First-principles data

* lead(II) oxide [Cmce]: r2SCAN+rVV10 linear pressure coefficient of Eg -57.9 meV/GPa, theoretical slope of Eg versus the natural logarithm of volume 1.67 eV, theoretical logarithmic volume derivative of the minimum direct bandgap 2.80 eV, K 28.8 GPa; vs experimental value: PbO (massicot (β-PbO), Pbcm): bulk modulus 23 GPa (298 K, isothermal)
* strontium lanthanum silver sulfide SrLaAgS3 [P2_1/m]: r2SCAN+rVV10 shifted to the HSE06 gap theoretical absorption threshold measured from the band-gap energy 0.31 eV, absorption threshold for vertical transitions at α = 10 μm⁻¹ 3.33 eV, α_dir(589 nm) 0.00 per μm, theoretical maximum power conversion efficiency of a 0.5 μm thick solar cell from direct absorption 10.8 %
* Co3N [P6322], +1.5% uniaxial strain along [0001], other dimensions held: MACE-MPA-0 (machine-learned potential) (remark: without LO-TO splitting) highest Γ-point phonon frequency 423 cm⁻¹
* Sr4SiP4 [P-43n]: r2SCAN+rVV10 energy separation between the two highest valence bands 0.00 eV
* NiAs-type niobium monosulfide, -1% [1-100] uniaxial strain: r2SCAN density of electronic states g(E) within roughly 0.2 eV on either side of the Fermi level 0.645 states/eV per atom, mean Fermi velocity ⟨vF⟩ 5.387 10⁵ m/s, E(ε) − E(0) 0.773 meV/atom, uniaxial stress σ (positive in tension) -1.649 GPa
* Ba2RuO3 [Immm]: r2SCAN rigidity modulus 37.5 GPa, elastic modulus (E) 99.7 GPa, Poisson's ratio (μ) 0.33, ρ 6.67 g/cm³, K 96.2 GPa, elastic anisotropy (universal index) 0.14
* Hf-Rh-In compound HfRhIn [Cmcm]: r2SCAN Im ε_inter at ħω = 0.5 eV 66, Im ε_inter at ħω = 0.75 eV 56, Im ε_inter at ħω = 1 eV 43, Im ε_inter at ħω = 1.25 eV 28, Im ε_inter at ħω = 1.5 eV 25, Im ε_inter at ħω = 2 eV 20
* rubidium strontium cerium oxide Rb2SrCeO4 [P2/m]: r2SCAN mean Bader atomic volume of rubidium 24.8 Å^3, mean Bader atomic volume of strontium 17.1 Å^3, mean Bader atomic volume of cerium 16.6 Å^3, mean Bader atomic volume of oxygen 16.7 Å^3
* lutetium gallium oxide LuGaO3 [P6_3cm]: r2SCAN electron effective mass m* 0.38 m_0
* Mg4CuAu5 [P4/mmm]: r2SCAN ρ × λ (worst axis) 11.7 ×10⁻¹⁶ Ω m²
* sodium lanthanum platinum oxide NaLaPt2O6 [R3]: r2SCAN heat of formation -1.5 eV per atom
* barium zinc gallium silicide Ba2Zn4GaSi3 [P-4m2]: r2SCAN (remark: metallic, and in good metals electrons carry most of the heat) B/G 1.79, compressional wave velocity 4.47 km s⁻¹, vt 2.53 km s⁻¹, mean sound speed 2.81 km s⁻¹, Debye temperature 305 K, κL,min 0.70 W/m-K